DFT results

[r2SCAN with HSE06 band edges] rhombohedral barium metatitanate (space group R3m), K(Ba), Δμ at the growth limit of lowest defect ΔH_f (remark: further charges may be stable): formation energy in the -1 charge state with the Fermi level at the valence band maximum = 1.99 eV